Calculated properties

[r2SCAN] MgZnO2 (R3m, rhombohedral): volume of the unit cell (hexagonal axes) = 283.8 Å³, number of atoms in the cell = 24